Computed values

Q: What does r2SCAN+rVV10 shifted to the HSE06 gap give for UGeI6 (C2/m, #12)?
A: The index of refraction along b at a wavelength of 589 nm is 2.36, the principal refractive index at 589 nm (axis inclined 49° to c) is 2.55 and the refractive index at 589 nm in a direction 31° from the a axis is 2.68.

Task: estimate the r2SCAN+U result for AgCu4F7 (Imm2).
Answer: d_NN(Cu–F) 1.85 Å and d_NN(Ag–F) 2.49 Å

Task: estimate the r2SCAN+rVV10 result for the YPd3(100)/CaHI(001) interface.
Answer: d_min (film–substrate) 2.84 Å and potential step due to the interface dipole 0.921 eV

Task: estimate the r2SCAN result for Sn3Ge7C2 (Cm).
Answer: average DOS within approximately ±0.4 eV of the Fermi level 0.275 states/eV per atom

Task: estimate the r2SCAN+rVV10 result for I41/a BaWO4(001) on Pnma LaInO3(100).
Answer: work of separation 0.87 J/m^2, d_min (film–substrate) 2.36 Å and potential step due to the interface dipole -0.30 eV

Task: estimate the HSE06 result for a TiNi2(10-10) slab (P63/mmc, #194) (film thickness 8.1 Å).
Answer: calculated energy gap 0.00 eV

Task: estimate the HSE06 result for Ta on Ge's site in GeTa2O6 (Cc).
Answer: (3+/2+) CTL above the VBM 1.78 eV, (3+/2+) CTL below the CBM 1.52 eV, (2+/0) CTL above the VBM 2.54 eV, (2+/0) CTL below the CBM 0.76 eV, (0/1−) CTL above the VBM 2.88 eV and (0/1−) CTL below the CBM 0.42 eV

Q: What does r2SCAN and r2SCAN+rVV10 give for TlGeI3 (Pnma)?
A: The static k value is 43.8.

Task: estimate the HSE06 result for MgZr6Sn (P-6m2, #187).
Answer: calculated energy gap 0.00 eV

Q: What does r2SCAN shifted to the HSE06 gap give for Ca4CdO5 (C2/m, #12)?
A: The refractive index extrapolated to infinite wavelength is 1.90, the ε_∞ is 3.59, the n(589 nm) is 1.93, the birefringence in the long-wavelength limit is 0.003, the Δn at 589 nm is 0.003 and the Abbe value is 35.

Task: estimate the r2SCAN + SOC result for Ni3CrSe2S2 (Cmm2, #35).
Answer: Cr orbital magnetic moment (spin quantization axis along b) 0.001 Bohr magnetons and local orbital moment on Cr for spin quantisation along the c axis 0.004 Bohr magnetons

Q: What does HSE06 give for S incorporated on the Cl sublattice in LiAgCl2 (I-42d, #122) (substitution level 1/16)?
A: The calculated largest gap near E_F is 2.266 eV, the calculated energy separation between the highest filled and lowest empty states is 1.545 eV, the M_tot per cell is 1 Bohr magnetons and the largest on-site spin moment is 0.465 Bohr magnetons.

Q: What does r2SCAN + SOC give for electrons in MgBeS2 (I-42d)?
A: The (PF/τ)_max (300 K, abs(S) ≥ 100 μV/K) is 2.7 ×10¹⁰ W/(m K² s), the (PF/τ)_max (600 K, abs(S) ≥ 100 μV/K) is 7.6 ×10¹⁰ W/(m K² s) and the (PF/τ)_max (900 K, abs(S) ≥ 100 μV/K) is 22 ×10¹⁰ W/(m K² s).

Q: What does HSE06 give for a vacancy on the Cd sublattice in HgCd2Te2Se (Cmc21, #36) (remark: further charges may be stable)?
A: The (2+/0) CTL above the VBM is 0.23 eV, the (2+/0) CTL below the CBM is 0.78 eV, the (0/2−) CTL above the VBM is 0.60 eV and the (0/2−) CTL below the CBM is 0.41 eV.

Q: What does r2SCAN give for MgAg2Au (I-4m2)?
A: The DOS at E_F is 0.27 per eV per atom.

Q: What does r2SCAN give for Ba2AlAmO5 (P21, #4)?
A: The average Ba Bader charge is 1.55 e, the average Al Bader charge is 2.54 e, the average Am Bader charge is 1.99 e and the average O Bader charge is -1.53 e.

Task: estimate the r2SCAN result for Pd4Pt5Ga4 (I4/m).
Answer: Ga quadrupolar coupling magnitude 15.3 MHz and highest pure quadrupole resonance frequency of gallium 7.79 MHz

Q: What does r2SCAN+U give for BiMnRuO6 (P42nm, #102)?
A: The average Bi Bader charge is 2.38 e, the average Mn Bader charge is 1.89 e, the average Ru Bader charge is 2.06 e and the average O Bader charge is -1.06 e.

Task: estimate the r2SCAN result for V6MnGe (Pm-3).
Answer: real dielectric function ε_1(633 nm) -6.2 and ε_2 at 633 nm 29

Task: estimate the r2SCAN result for Os2Ir3Pd2 (R-3m).
Answer: average volume per atom 14.3 Å³ per atom

Task: estimate the r2SCAN result for Ag2Nb4O11 (Cc, #9).
Answer: stiffness matrix element C46 8.4 GPa

Q: What does r2SCAN give for GdAlO3 (gadolinium orthoaluminate) (R-3c, #167) (for T = 600 K)?
A: The frequency at which the normalised accumulated lattice thermal conductivity reaches 50% is 235 cm-1 and the frequency at which the normalised accumulated lattice thermal conductivity reaches 90% is 578 cm-1.

Q: What does r2SCAN+U give for the (11-20) surface of CuCrO2 (P63/mmc) (ending in CuCrO2 over CuCrO2)?
A: The depth of empty surface states below the conduction band minimum is 0.76 eV and the average surface stress (f_xx + f_yy)/2 (positive in tension) is 0.4 N/m.

Q: What does HSE06 give for La2InFeO6 (R-3, #148) (remark: not the ground state)?
A: The calculated energy gap is 3.37 eV.